{"formula": "amorphous Se-Ge-Sb (29 at.% Ge and 14 at.% Sb, balance Se)", "xc": "r2SCAN+rVV10", "remark": "a learned potential made the glass; this method failed its lab check; its conductivities tend to be low", "thermal conductivity (Allen-Feldman, 600 K) [W/mK]": 0.175}
{"formula": "amorphous Ge-Te-Si (35 at.% Te and 27 at.% Si, balance Ge)", "xc": "r2SCAN+rVV10", "remark": "a learned potential made the glass; this method failed its lab check; its conductivities tend to be low", "thermal conductivity (Allen-Feldman, 100 K) [W/mK]": 0.154, "thermal conductivity (Allen-Feldman, 150 K) [W/mK]": 0.166, "thermal conductivity (Allen-Feldman, 200 K) [W/mK]": 0.171, "thermal conductivity (Allen-Feldman, 250 K) [W/mK]": 0.173, "thermal conductivity (Allen-Feldman, 400 K) [W/mK]": 0.177, "thermal conductivity (Allen-Feldman, 500 K) [W/mK]": 0.177}
{"formula": "amorphous Si:H (50 at.% H, 2.073 g/cm3)", "xc": "r2SCAN+rVV10", "remark": "a learned potential made the glass; this method failed its lab check; its conductivities tend to be low", "thermal conductivity (Allen-Feldman, 100 K) [W/mK]": 0.347, "thermal conductivity (Allen-Feldman, 150 K) [W/mK]": 0.439, "thermal conductivity (Allen-Feldman, 200 K) [W/mK]": 0.504, "thermal conductivity (Allen-Feldman, 250 K) [W/mK]": 0.551, "thermal conductivity (Allen-Feldman, 400 K) [W/mK]": 0.630, "thermal conductivity (Allen-Feldman, 500 K) [W/mK]": 0.655}
{"formula": "amorphous As27Ge21Si18Se34", "xc": "r2SCAN+rVV10", "remark": "a learned potential made the glass; this method failed its lab check; its conductivities tend to be low", "thermal conductivity (Allen-Feldman, 100 K) [W/mK]": 0.165, "thermal conductivity (Allen-Feldman, 150 K) [W/mK]": 0.178, "thermal conductivity (Allen-Feldman, 200 K) [W/mK]": 0.184, "thermal conductivity (Allen-Feldman, 250 K) [W/mK]": 0.187, "thermal conductivity (Allen-Feldman, 400 K) [W/mK]": 0.190, "thermal conductivity (Allen-Feldman, 500 K) [W/mK]": 0.191}
{"formula": "amorphous tantalum zirconium silicon barium oxide (Zr/(Ta+Zr+Si+Ba) = 0.27, Si/(Ta+Zr+Si+Ba) = 0.06, Ba/(Ta+Zr+Si+Ba) = 0.05)", "xc": "r2SCAN+rVV10", "remark": "a learned potential made the glass; this method failed its lab check; its conductivities tend to be low", "thermal conductivity (Allen-Feldman, 100 K) [W/mK]": 0.353, "thermal conductivity (Allen-Feldman, 150 K) [W/mK]": 0.476, "thermal conductivity (Allen-Feldman, 200 K) [W/mK]": 0.565, "thermal conductivity (Allen-Feldman, 250 K) [W/mK]": 0.631, "thermal conductivity (Allen-Feldman, 400 K) [W/mK]": 0.743, "thermal conductivity (Allen-Feldman, 500 K) [W/mK]": 0.780}
{"formula": "amorphous hafnium aluminum zirconium silicon oxide (Al/(Hf+Al+Zr+Si) = 0.2, Zr/(Hf+Al+Zr+Si) = 0.14, Si/(Hf+Al+Zr+Si) = 0.06)", "xc": "r2SCAN+rVV10", "remark": "a learned potential made the glass; this method failed its lab check; its conductivities tend to be low", "thermal conductivity (Allen-Feldman, 100 K) [W/mK]": 0.383, "thermal conductivity (Allen-Feldman, 150 K) [W/mK]": 0.541, "thermal conductivity (Allen-Feldman, 200 K) [W/mK]": 0.664, "thermal conductivity (Allen-Feldman, 250 K) [W/mK]": 0.755, "thermal conductivity (Allen-Feldman, 400 K) [W/mK]": 0.907, "thermal conductivity (Allen-Feldman, 500 K) [W/mK]": 0.955}
{"formula": "amorphous hafnium tantalum germanium oxide (Ta/(Hf+Ta+Ge) = 0.18, Ge/(Hf+Ta+Ge) = 0.08)", "xc": "r2SCAN+rVV10", "remark": "a learned potential made the glass; this method failed its lab check; its conductivities tend to be low", "thermal conductivity (Allen-Feldman, 600 K) [W/mK]": 0.933}
{"formula": "amorphous Hf oxynitride with 48% N", "xc": "r2SCAN+rVV10", "remark": "a learned potential made the glass; this method failed its lab check; its conductivities tend to be low", "thermal conductivity (Allen-Feldman, 600 K) [W/mK]": 0.995}
{"formula": "amorphous SiZrON (35.6 at.% Si, 4.9 at.% Zr, 16.7 at.% O and 42.9 at.% N)", "xc": "r2SCAN+rVV10", "remark": "a learned potential made the glass; this method failed its lab check; its conductivities tend to be low", "thermal conductivity (Allen-Feldman, 100 K) [W/mK]": 0.419, "thermal conductivity (Allen-Feldman, 150 K) [W/mK]": 0.658, "thermal conductivity (Allen-Feldman, 200 K) [W/mK]": 0.845, "thermal conductivity (Allen-Feldman, 250 K) [W/mK]": 0.987, "thermal conductivity (Allen-Feldman, 400 K) [W/mK]": 1.24, "thermal conductivity (Allen-Feldman, 500 K) [W/mK]": 1.34}
{"formula": "amorphous Te-S-Si-Sb (23 at.% S, 16 at.% Si and 12 at.% Sb, balance Te)", "xc": "r2SCAN+rVV10", "remark": "a learned potential made the glass; this method failed its lab check; its conductivities tend to be low", "thermal conductivity (Allen-Feldman, 600 K) [W/mK]": 0.119}
{"formula": "amorphous Ge-Te-Se-Sb (31 at.% Te, 17 at.% Se and 16 at.% Sb, balance Ge)", "xc": "r2SCAN+rVV10", "remark": "a learned potential made the glass; this method failed its lab check; its conductivities tend to be low", "thermal conductivity (Allen-Feldman, 600 K) [W/mK]": 0.169}
{"formula": "amorphous C56H44 at 2.308 g/cm³", "xc": "r2SCAN+rVV10", "remark": "a learned potential made the glass; the glass is under strong stress; this method failed its lab check; its conductivities tend to be low", "thermal conductivity (Allen-Feldman, 100 K) [W/mK]": 0.397, "thermal conductivity (Allen-Feldman, 150 K) [W/mK]": 0.692, "thermal conductivity (Allen-Feldman, 200 K) [W/mK]": 0.958, "thermal conductivity (Allen-Feldman, 250 K) [W/mK]": 1.19, "thermal conductivity (Allen-Feldman, 400 K) [W/mK]": 1.69, "thermal conductivity (Allen-Feldman, 500 K) [W/mK]": 1.90}
{"formula": "amorphous Zr61Al39 oxide", "xc": "r2SCAN+rVV10", "remark": "a learned potential made the glass; this method failed its lab check; its conductivities tend to be low", "thermal conductivity (Allen-Feldman, 600 K) [W/mK]": 1.30}
{"formula": "amorphous Si90Y10 oxynitride with 63% N", "xc": "r2SCAN+rVV10", "remark": "a learned potential made the glass; this method failed its lab check; its conductivities tend to be low", "thermal conductivity (Allen-Feldman, 600 K) [W/mK]": 1.32}
{"formula": "amorphous Te-Se-Sb (38 at.% Se and 23 at.% Sb, balance Te)", "xc": "r2SCAN+rVV10", "remark": "a learned potential made the glass; this method failed its lab check; its conductivities tend to be low", "thermal conductivity (Allen-Feldman, 600 K) [W/mK]": 0.152}
{"formula": "amorphous Se-As-Ga (34 at.% As and 24 at.% Ga, balance Se)", "xc": "r2SCAN+rVV10", "remark": "a learned potential made the glass; this method failed its lab check; its conductivities tend to be low", "thermal conductivity (Allen-Feldman, 100 K) [W/mK]": 0.170, "thermal conductivity (Allen-Feldman, 150 K) [W/mK]": 0.185, "thermal conductivity (Allen-Feldman, 200 K) [W/mK]": 0.191, "thermal conductivity (Allen-Feldman, 250 K) [W/mK]": 0.194, "thermal conductivity (Allen-Feldman, 400 K) [W/mK]": 0.198, "thermal conductivity (Allen-Feldman, 500 K) [W/mK]": 0.199}